Within r²SCAN, SnCuRu2 in Pm is found to have a volume of the unit cell (Z = 20) of 1171 Å³.